formula  space group  case  theory  remark  result
Sr2Te3O8  C2/c  electrons  r2SCAN + SOC  -  Seebeck coefficient (1e+18 cm⁻³ doping, 300 K) -644 μV K⁻¹; Seebeck coefficient (1e+19 cm⁻³ doping, 300 K) -446 μV K⁻¹; Seebeck coefficient (1e+20 cm⁻³ doping, 300 K) -250 μV K⁻¹
cubic zinc peroxide  Pa$\bar{3}$, cubic  hole carriers  r2SCAN + SOC  -  Seebeck coefficient (1e+18 cm⁻³ doping, 300 K) 625 μV K⁻¹; Seebeck coefficient (1e+19 cm⁻³ doping, 300 K) 428 μV K⁻¹; Seebeck coefficient (1e+20 cm⁻³ doping, 300 K) 236 μV K⁻¹; Seebeck coefficient (1e+21 cm⁻³ doping, 300 K) 84 μV K⁻¹
orthorhombic Ba$_4$SeS$_3$  Cmmm, orthorhombic  conduction electrons  HSE06 + SOC  -  Seebeck coefficient (1e+18 cm⁻³ doping, 300 K) -499 μV K⁻¹; Seebeck coefficient (1e+19 cm⁻³ doping, 300 K) -303 μV K⁻¹; Seebeck coefficient (1e+20 cm⁻³ doping, 300 K) -127 μV K⁻¹; Seebeck coefficient (1e+21 cm⁻³ doping, 300 K) -31 μV K⁻¹
triclinic strontium metasilicate  P$\bar{1}$, triclinic  hole carriers  HSE06 + SOC  -  Seebeck coefficient (1e+18 cm⁻³ doping, 300 K) 691 μV K⁻¹; Seebeck coefficient (1e+19 cm⁻³ doping, 300 K) 493 μV K⁻¹; Seebeck coefficient (1e+20 cm⁻³ doping, 300 K) 294 μV K⁻¹; Seebeck coefficient (1e+21 cm⁻³ doping, 300 K) 93 μV K⁻¹
zincblende boron arsenide  -  conduction electrons  HSE06 + SOC  -  Seebeck coefficient (1e+18 cm⁻³ doping, 300 K) -513 μV K⁻¹; Seebeck coefficient (1e+19 cm⁻³ doping, 300 K) -316 μV K⁻¹; Seebeck coefficient (1e+20 cm⁻³ doping, 300 K) -138 μV K⁻¹; Seebeck coefficient (1e+21 cm⁻³ doping, 300 K) -37 μV K⁻¹
tetragonal Cu$_4$HfS$_4$  I$\bar{4}$2m, tetragonal  hole carriers  HSE06 + SOC  -  Seebeck coefficient (1e+18 cm⁻³ doping, 300 K) 684 μV K⁻¹; Seebeck coefficient (1e+19 cm⁻³ doping, 300 K) 488 μV K⁻¹; Seebeck coefficient (1e+20 cm⁻³ doping, 300 K) 306 μV K⁻¹; Seebeck coefficient (1e+21 cm⁻³ doping, 300 K) 162 μV K⁻¹
r-boron monosulfide  R$\bar{3}$m, rhombohedral  hole carriers  r2SCAN + SOC  -  Seebeck coefficient (1e+18 cm⁻³ doping, 300 K) 480 μV K⁻¹; Seebeck coefficient (1e+19 cm⁻³ doping, 300 K) 284 μV K⁻¹; Seebeck coefficient (1e+20 cm⁻³ doping, 300 K) 111 μV K⁻¹; Seebeck coefficient (1e+21 cm⁻³ doping, 300 K) 25 μV K⁻¹
orthorhombic ammoniated mercury  Pmma, orthorhombic  hole carriers  r2SCAN + SOC  -  Seebeck coefficient (1e+18 cm⁻³ doping, 300 K) 589 μV K⁻¹; Seebeck coefficient (1e+19 cm⁻³ doping, 300 K) 393 μV K⁻¹; Seebeck coefficient (1e+20 cm⁻³ doping, 300 K) 211 μV K⁻¹; Seebeck coefficient (1e+21 cm⁻³ doping, 300 K) 71 μV K⁻¹
tetragonal LaInOSe$_2$  P4/nmm, tetragonal  hole carriers  HSE06 + SOC  -  Seebeck coefficient (1e+18 cm⁻³ doping, 300 K) 459 μV K⁻¹; Seebeck coefficient (1e+19 cm⁻³ doping, 300 K) 266 μV K⁻¹; Seebeck coefficient (1e+20 cm⁻³ doping, 300 K) 108 μV K⁻¹; Seebeck coefficient (1e+21 cm⁻³ doping, 300 K) 53 μV K⁻¹
KZn2(BO3)Cl2  R32  electrons  r2SCAN + SOC  -  Seebeck coefficient (1e+18 cm⁻³ doping, 300 K) -405 μV K⁻¹; Seebeck coefficient (1e+19 cm⁻³ doping, 300 K) -214 μV K⁻¹; Seebeck coefficient (1e+20 cm⁻³ doping, 300 K) -69 μV K⁻¹
monoclinic Ba$_5$Bi$_2$O$_2$  C2/m, monoclinic  hole carriers  r2SCAN + SOC  The undoped crystal's own electrons and holes change the coefficient by 10 μV/K or more up to 10¹⁹ per cm³ at 900 K, and the second set's often at heavier doping and lower temperature too. Those values hang on the gap, and on giving electrons and holes the same relaxation time. r2SCAN usually makes a gap too narrow. HSE06 gives these bands a gap of 1.11 eV  Seebeck coefficient (1e+18 cm⁻³ doping, 300 K) 592 μV K⁻¹; Seebeck coefficient (1e+19 cm⁻³ doping, 300 K) 397 μV K⁻¹; Seebeck coefficient (1e+20 cm⁻³ doping, 300 K) 225 μV K⁻¹; Seebeck coefficient (1e+21 cm⁻³ doping, 300 K) 82 μV K⁻¹
tetragonal Ag$_2$BeSiTe$_4$  I$\bar{4}$, tetragonal  hole carriers  r2SCAN + SOC  -  Seebeck coefficient (1e+18 cm⁻³ doping, 300 K) 375 μV K⁻¹; Seebeck coefficient (1e+19 cm⁻³ doping, 300 K) 199 μV K⁻¹; Seebeck coefficient (1e+20 cm⁻³ doping, 300 K) 94 μV K⁻¹; Seebeck coefficient (1e+21 cm⁻³ doping, 300 K) 40 μV K⁻¹